DFT results

Mo2Ga4Al3 [C2/m]
functional: DFT (r2SCAN)
color coordinate L*: 76
CIE 1976 a* coordinate: -1
yellowness (b*): -1
C*: 2

chalcopyrite magnesium germanium arsenide, interstitial Ge (Ge_i), at the chemical potential limit most favorable to the defect
functional: r2SCAN with HSE06 band edges
remark: further charges may be stable
formation energy with the Fermi level at midgap: 3.07 eV

LaTa7O19 [P-6c2], interstitial Cl
functional: r2SCAN, against HSE06's band edges
donor level below the CBM: 2.89 eV
min(ET − EV, EC − ET) for the deepest defect level: 1.79 eV
acceptor transition level relative to the valence band maximum: 1.79 eV

Ni1 Pd3 Si4 [P21/m]
functional: DFT (r2SCAN)
N_3d(EF) of Ni in states/(eV·Ni atom): 0.35
N_4d(EF) of Pd in states/(eV·Pd atom): 0.15
N_3p(EF) of Si in states/(eV·Si atom): 0.23

Ga1 Sb2 Ti5 [I4/mcm], neutral vacant Sb site (VSb), 32-atom simulation cell, with respect to the elemental phases
functional: r2SCAN+SOC
remark: doubtful: it includes the strain energy of another functional's geometry
formation energy E_f: 3.98 eV

Ba1 Mg1 Na2 O8 P2 [P-3]
functional: DFT (r2SCAN)
rigidity modulus: 52 GPa
tensile modulus: 130 GPa

Ag8 Al1 Zn2 [C2/m]
functional: DFT (r2SCAN)
ωp: 7.75 eV
Fermi-surface rms average of vF: 12.2 ×10⁵ m/s
resistivity–mean free path product (ρλ): 10.3 ×10⁻¹⁶ Ω m²
smallest principal plasma frequency: 7.19 eV
largest principal plasma frequency: 8.19 eV
resistivity–mean free path product along the best axis: 9.35 ×10⁻¹⁶ Ω m²

Ni1 S1 Sn1 [P213]
functional: DFT (r2SCAN)
Ni 3d PDOS per atom integrated over occupied states: 8.8
occupied Ni 3d band centre relative to EF: -2.07 eV
Sn 5s PDOS per atom integrated over occupied states: 1.6
occupied Sn 5s band centre relative to EF: -6.93 eV
Sn 5p PDOS per atom integrated over occupied states: 2.3
S 3p PDOS per atom integrated over occupied states: 4.6

Co3 Fe1 Mn1 Sc1 [R3m]
functional: DFT (LDA)
remark: doubtful: it includes the strain energy of another functional's geometry
mixing enthalpy with respect to F-43m ScMnFe4 and F-43m ScMnCo4: -11.21 meV atom⁻¹

Mg1 Sn2 Y1 [I-42m]
functional: DFT (r2SCAN)
volumetric mass density: 5.82 g/cm^3
E_compound − E_competing phases: -7 meV atom⁻¹
cohesive energy (E_coh): 3.65 eV/atom
D(EF): 0.19 per eV per atom

hexagonal La2O3 [P-3m1], Al on La's site next to interstitial H
functional: hybrid DFT (HSE06)
remark: shallow levels aren't counted
highest stable q: 1 e
most negative thermodynamically stable charge state: -1 e

ordered CdSe0.5Te0.5 [P3m1]
functional: r2SCAN+D3(BJ)
lowest ω_opt(Γ) (< 0 if imaginary): 28.73 cm⁻¹

Ru5 Si3 [P63/mcm]
functional: DFT (r2SCAN)
real dielectric function ε1(633 nm): 2.6
ε″(633 nm): 23

Ba1 N3 W1 [P2]
functional: DFT (r2SCAN)
E above hull: 86 meV atom⁻¹
cohesive energy (E_coh): 5.62 eV/atom
volumetric mass density: 6.50 g/cm^3
formation enthalpy with spin-orbit coupling: -0.733 eV/atom

Br6 Cd1 K1 Y1 [P-31c]
functional: r2SCAN+rVV10
me*: 1.00 m₀

Ag1 Al1 Hg2 S4 [I-42m]
functional: DFT (r2SCAN)
minimum aluminum–sulfur bond distance d_min: 2.26 Å
minimum mercury–sulfur bond distance d_min: 2.56 Å
minimum silver–sulfur bond distance d_min: 2.57 Å

CaAsP [Cc]
functional: DFT (r2SCAN)
Pugh's ratio B/G: 1.34
longitudinal sound velocity: 5.05 km/s
sound velocity vT (shear mode): 3.09 km/s
mean sound velocity vm: 3.41 km/s
TD: 358 K
κ_min: 0.78 W/mK

MoN(10-10) on top of KZnF3(100)
functional: r2SCAN+rVV10
smallest cross-interface atomic separation: 1.92 Å

Au1 Ba1 Cu1 [P-6m2]
functional: DFT (r2SCAN)
D(EF) with spin-orbit interaction: 0.35 per eV per atom

Cu1 In4 S1 Sb4 [R3m], at the lattice parameters of CdIn4Sb4S
functional: DFT (r2SCAN)
mean distance to the closest neighbouring atom: 2.718 Å
average Cu-site bond length (4 nearest neighbors): 2.654 Å

Ba2 S3 Y1 [P-3m1]
functional: r2SCAN+rVV10
bulk modulus B: 62 GPa

Ag1 Cu2 Sn1 [Fm-3m]
functional: DFT (r2SCAN)
cell volume per atom: 15.6 A^3/atom

In1 Lu1 Nb2 O8 [Cm]
functional: DFT-PBEsol
ε(0): 24.9

Mg1 Sb1 Sn1 [P21/m]
functional: r2SCAN+rVV10
D(EF) with spin-orbit interaction: 0.25 per eV per atom

Fe1 Ir1 Pt1 Ti1 [Pmmm]
functional: optB88-vdW
average DOS within approximately ±0.2 eV of the Fermi level: 0.889 states/eV per atom
mean carrier speed at the Fermi energy: 3.231 10⁵ m/s
spin polarization near the Fermi level: -23.85 %
largest on-site spin moment: 2.290 Bohr magnetons

RhPt [Pmmn]
functional: DFT (r2SCAN)
ωp: 7.46 eV
Fermi-surface rms average of vF: 4.36 ×10⁵ m/s
resistivity–mean free path product (ρλ): 4.21 ×10⁻¹⁶ Ω m²
smallest principal plasma frequency: 7.08 eV
largest principal plasma frequency: 7.66 eV
resistivity–mean free path product along the best axis: 3.94 ×10⁻¹⁶ Ω m²

Ag2TcF7 [C2/c]
functional: DFT (r2SCAN)
E_form: -1.89 eV/atom

Al5 Co4 Pt1 [P4/mmm]
functional: HSE12s+SOC
average DOS within approximately ±0.2 eV of the Fermi level: 0.132 states/eV per atom

Au1 Ba2 Sr2 [P4/mmm]
functional: DFT (r2SCAN)
interband imaginary permittivity ε″ at 0.5 eV: 42
interband imaginary permittivity ε″ at 0.75 eV: 33
interband imaginary permittivity ε″ at 1 eV: 25
interband imaginary permittivity ε″ at 1.25 eV: 19
interband imaginary permittivity ε″ at 1.5 eV: 14
interband imaginary permittivity ε″ at 2 eV: 8.3

Ru2 Sc2 Zr1 [Cmmm]
functional: DFT (r2SCAN)
Bader partial charge averaged over Sc sites: 1.18 e
Bader partial charge averaged over Zr sites: 1.54 e
Bader partial charge averaged over Ru sites: -1.95 e

Heusler Ni2HfAl [Fm-3m]
functional: rev-vdW-DF2
net spin moment: 0.00 μB/atom

Ag1 Al2 Cu1 [I-4m2]
functional: HSEsol
lowest ω_opt(Γ) (< 0 if imaginary): 114.8 cm⁻¹